formula & symmetry & functional & result \\
\hline
CrSb2 & Pnnm & r²SCAN & elastic modulus c$_{44}$ 30.0 GPa; elastic modulus c$_{55}$ 52.6 GPa; elastic modulus c$_{66}$ 62.9 GPa \\
SrMo$_3$(BO$_3$)$_4$ & P1, triclinic & r2SCAN+U & elastic modulus c$_{11}$ 331 GPa; elastic modulus c$_{12}$ 116 GPa; elastic modulus c$_{13}$ 102 GPa; elastic modulus c$_{22}$ 302 GPa; elastic modulus c$_{23}$ 111 GPa; elastic modulus c$_{33}$ 268 GPa \\
Ca$_4$Ta$_2$O$_9$ & P2$_1$/c, monoclinic & r²SCAN & elastic modulus c$_{11}$ 248 GPa; elastic modulus c$_{12}$ 91.5 GPa; elastic modulus c$_{13}$ 83.4 GPa; elastic modulus c$_{22}$ 240 GPa; elastic modulus c$_{23}$ 92.7 GPa; elastic modulus c$_{33}$ 246 GPa \\
YTi$_4$Rh$_5$ & P4/mmm, tetragonal & r²SCAN & elastic modulus c$_{11}$ 199 GPa; elastic modulus c$_{12}$ 177 GPa; elastic modulus c$_{13}$ 126 GPa; elastic modulus c$_{33}$ 307 GPa; elastic modulus c$_{44}$ 48.5 GPa; elastic modulus c$_{66}$ 56.2 GPa \\
vulcanite CuTe & - & r2SCAN+rVV10 & elastic modulus c$_{11}$ 44.3 GPa; elastic modulus c$_{12}$ 31.6 GPa; elastic modulus c$_{13}$ 14.2 GPa; elastic modulus c$_{22}$ 92.6 GPa; elastic modulus c$_{23}$ 19.5 GPa; elastic modulus c$_{33}$ 31.5 GPa \\
PdPt$_4$Ag & P4/mmm, tetragonal & r²SCAN & elastic modulus c$_{11}$ 334 GPa; elastic modulus c$_{12}$ 142 GPa; elastic modulus c$_{13}$ 185 GPa; elastic modulus c$_{33}$ 252 GPa; elastic modulus c$_{44}$ 66.3 GPa \\
NH$_4$In(C$_2$O$_4$)$_2$·2H$_2$O & P6$_2$22, hexagonal & r2SCAN+rVV10 & elastic modulus c$_{11}$ 59.9 GPa; elastic modulus c$_{12}$ 36.8 GPa; elastic modulus c$_{13}$ 40.6 GPa; elastic modulus c$_{33}$ 53.4 GPa; elastic modulus c$_{44}$ 10.6 GPa \\
NaGe$_6$As$_6$ & C2/m, monoclinic & r²SCAN & elastic modulus c$_{46}$ 3.0 GPa \\
Y$_2$Ga$_2$Al & C2/m, monoclinic & r²SCAN & elastic modulus c$_{11}$ 132 GPa; elastic modulus c$_{12}$ 62.7 GPa; elastic modulus c$_{13}$ 34.7 GPa; elastic modulus c$_{22}$ 136 GPa; elastic modulus c$_{23}$ 43.6 GPa; elastic modulus c$_{33}$ 152 GPa \\
Fe(SeO3)2 & P21/c & r2SCAN+U & elastic modulus c$_{46}$ 6.8 GPa \\
YCu$_{11}$Ga & C2/m, monoclinic & r²SCAN & elastic modulus c$_{11}$ 225 GPa; elastic modulus c$_{12}$ 96.7 GPa; elastic modulus c$_{13}$ 89.5 GPa; elastic modulus c$_{22}$ 185 GPa; elastic modulus c$_{23}$ 123 GPa; elastic modulus c$_{33}$ 195 GPa \\
C7H8N2O2 & P-1 & r2SCAN+rVV10 & elastic modulus c$_{44}$ 8.0 GPa; elastic modulus c$_{55}$ 6.7 GPa; elastic modulus c$_{66}$ 14.1 GPa; elastic modulus c$_{14}$ 2.6 GPa; elastic modulus c$_{15}$ -1.7 GPa; elastic modulus c$_{16}$ -5.6 GPa \\